DFT-PBE run on Ni2P (nickel phosphide) (Fm-3m) finished: calculated band gap = 0.00 eV; vs expt.: Ni2P (P-62m): band gap = 0 eV (metallic, no gap)
r²SCAN+rVV10 run on Be3SbF9 (R3) finished: net magnetization = 0.00 μB/atom
DFT-PBEsol run on Cu2InScO4 (copper indium scandium oxide) (R-3m) finished: crystallographic density D_x = 5.545 g/cm3, average nearest-neighbor distance ⟨d_NN⟩ = 1.900 Å, a = 3.256 Å, c-axis length = 34.33 Å, mean bond length between the Sc site and its 6 nearest neighbours = 2.125 Å
DFT-PBE run on rock salt MgS (Fm-3m) finished: polycrystalline longitudinal sound velocity = 7.398 km s⁻¹, polycrystalline transverse sound velocity = 4.453 km s⁻¹, Debye temperature from elastic constants = 560.9 K
PBE0 run on KO3Br (R3m) finished: calculated band gap = 5.77 eV
HSEsol run on CdHgS2 (cadmium mercury sulfide) (P-4m2) finished: calculated direct gap E_g,dir = 1.147 eV
DFT-r2SCAN run on Cs2K2RhO4 (cesium potassium rhodium oxide) (C2/m) finished: first-step weight loss due to O2 release = 5.2 %
DFT-PBE run on PuRuB2 (Pnma) finished: net magnetization = 1.08 μB/atom